Simulation summary

C15 ThMg₂ | r2SCAN | C11 86.4 GPa | C12 33.6 GPa | C44 17.5 GPa
Ir1 Mn1 Y1 [Imma, No. 74] | r2SCAN | C44 70.1 GPa | C55 64.6 GPa | C66 44.3 GPa
BaGd2PdO5 [P4/mbm] | r2SCAN | C11 211 GPa | C12 116 GPa | C13 85.9 GPa | C33 278 GPa | C44 60.2 GPa | C66 76.6 GPa
Bi1 Ca1 F1 Se2 [P4/nmm, No. 129] | r²SCAN+rVV10 | C11 114 GPa | C12 47.6 GPa | C13 33.7 GPa | C33 74.1 GPa | C44 9.4 GPa | C66 59.6 GPa
As1 Nb1 Te1 [Immm, No. 71] | r2SCAN | C11 136 GPa | C12 48.4 GPa | C13 82.9 GPa | C22 160 GPa | C23 61.9 GPa | C33 195 GPa
Cu1 F1 O3 P1 [P1̄, No. 2] | r2SCAN | C24 -5.6 GPa | C25 5.6 GPa | C26 -3.8 GPa | C34 -2.2 GPa | C35 3.3 GPa | C36 1.7 GPa
Sn3GeO5 [P21] | r2SCAN | C11 74.6 GPa | C12 25.3 GPa | C13 11.9 GPa | C22 55.5 GPa | C23 17.8 GPa | C33 101 GPa
Mg(ClO₃)₂·2H₂O [P2₁/c, No. 14] | r²SCAN+rVV10 | C46 -3.9 GPa